Calculated properties

Crystal, Space group, Theory, Ionisation energy of a hydrogen-like donor [meV], Hydrogenic donor radius [Å], Static dielectric constant for point-charge screening
Mg3In2Se6, R3, r²SCAN+rVV10, 42.4, 20.2, 8.4
hexagonal ZnIn2S4, P-3m1, r²SCAN+rVV10, 31.4, 22.0, 10.4